First-principles data

Calculations on MnGaO₂(OH)₂ in Fdd2, no. 43 with r2SCAN+U yield a ΔH_f of -1.71 eV atom⁻¹.
Calculations on AsI₃ in C2/c, no. 15 with r2SCAN+D4 yield a calculated band gap of 2.36 eV. Experiment gives AsI3 (R-3) a band gap of 2.31 eV (90 K, indirect, optical absorption).
Calculations on the thallium mercury fluoride TlHgF₂ in P-1, no. 2 with r2SCAN+rVV10 yield a calculated band gap of 1.83 eV.
With r2SCAN with independent particles and r2SCAN's gap, we obtain for RhSbAs in P2₁/c, no. 14 (gap: own, wavelength: 589, thickness: 500) an electronic contribution to the relative permittivity at the independent-particle level of 25.82.
Calculations on UB₂C in R-3m, no. 166 with r²SCAN yield a highest magnetic moment on any atom of 1.74 Bohr magnetons, an absolute value of the spin polarization at E_F of 6 % and a ferromagnetic stabilization energy relative to the lowest competing magnetic order of -35 meV per magnetic atom.
With r²SCAN, we obtain for the barium dysprosium bismuth oxide Ba₂DyBiO₆ in Fm-3m, no. 225 a self-trapped electron level depth of 1.28 eV and a stabilization energy due to electron self-trapping of 0.38 eV.
Calculations on AlCl₂F in Immm, no. 71 with optB86b-vdW yield an energy cost of exfoliation per unit area (ΔE_exf) of 17.4 meV/Å².
Calculations on LaGaAl intermetallic in P-6m2, no. 187 with r²SCAN yield a ρ(300 K) for 8 nm × 8 nm wire from r2SCAN of 53.2 μΩ cm and a κ_el(300 K) of 17 W/m·K.
With HSE06@PBE, we obtain for NaNCO in R3m, no. 160 (at 5 GPa) a calculated minimum direct band gap of 6.312 eV.
Calculations on the platinum silicide Pt₂Si in I4/mmm, no. 139 (+1.12% shear strain between [100] and [001]) with GGA-PBEsol (remark: without LO-TO splitting) yield a top zone-centre optical mode of 344 1/cm.
Calculations on ordered Sr₀.₅Ca₀.₅CuO₂ in P4/mmm, no. 123 with r2SCAN+rVV10 yield an elastic shear modulus of 77 GPa and an elastic modulus (E) of 195 GPa.
Calculations on Bi₂₅O₂₄Cl₂₇ in Cm, no. 8 with r2SCAN+rVV10 yield an elastic shear modulus of 15 GPa and an elastic modulus (E) of 37 GPa.
With r²SCAN, we obtain for GdPtCu₃Be intermetallic in R3m, no. 160 a B_0 of 140 GPa.
With GGA-PBE, we obtain for AuCuPb4Sn4 in C2 (+2% biaxial strain in the (001) plane, other dimensions held) an average nearest-neighbor distance ⟨d_NN⟩ of 2.885 Å, a shortest Sn–neighbor distance in the first coordination shell of 2.774 Å and a d_max from Sn to its first coordination shell of 3.549 Å.
With r²SCAN, we obtain for MgFeBeH6 in I-4 a mean atomic volume of 6.4 Å³/atom.
With r2SCAN+rVV10 with independent particles and HSE06's gap, where absorption reaches 1 per μm, we obtain for TeOF2 in P41 (gap: HSE06, wavelength: 589, thickness: 500) (remark: by direct transitions alone, 0.05 eV above the indirect gap) a photon energy at which the absorption coefficient reaches 1 μm⁻¹ of 5.95 eV.
With r2SCAN+D3(BJ), we obtain for BiSb₃S₃Te₃ in Cm, no. 8 (remark: doubtful: the gap is so narrow that the bands may be inverted) a m_e* of 0.17 m0.
With r2SCAN+rVV10, we obtain for the yttrium gallium bromide YGaBr in P-3m1, no. 164 an interlayer slip barrier per unit area of 1.32 meV/Å².
With GGA-PBEsol, we obtain for SrSi2 in P-3m1 a B_0 of 59 GPa. Experimentally, SrSi2 (SrSi2 type, P4332) has a bulk modulus of 50.3 GPa.
With r2SCAN+rVV10, we obtain for the silver magnesium scandium sulfide AgMgScS₃ in Imm2, no. 44 a mean atomic volume of 18.6 Å³/atom.
With GGA-PBEsol, we obtain for AgBiS2 in R-3m a density of 7.450 g/cm3, an average nearest-neighbor distance ⟨d_NN⟩ of 2.744 Å, a unit cell dimension a of 3.989 Å, a unit cell dimension c of 18.48 Å and an average distance from the Ag site to its 6 nearest neighbors of 2.717 Å. As measured, it has a = 4.07, c = 19.06 Å (β, matildite). As measured, AgBiS2 (phase not stated) has a density of 7.02 g/cm³ (300 K, X-ray density).
With GGA-PBEsol, we obtain for zinc-blende AlSb a G_VRH of 29.17 GPa, an aggregate Young's modulus Y (VRH) of 74.08 GPa, a C11 of 80.70 GPa, a C12 of 40.14 GPa and a C44 of 37.21 GPa. In experiments on it, the shear modulus is 31.1 GPa (zincblende, isotropic polycrystal average), the Young's modulus is 79.4 GPa (zincblende, isotropic polycrystal average), the C11 is 87.69 GPa (zinc blende, 300 K), the C12 is 44.3 GPa (cubic ZnS structure) and the C44 is 40.76 GPa (single crystal, 298 K).
With PET-MAD-S 1.6 (machine-learned potential), we obtain for the barium magnesium tungsten sulfide Ba₂MgWS₆ in Fm-3m, no. 225 a mean atomic volume of 23.1 Å³/atom.
Calculations on ordered Zr₀.₇₅Hf₀.₂₅N in Cmmm, no. 65 with GGA-PBE yield a ΔH_f of -1.77 eV atom⁻¹.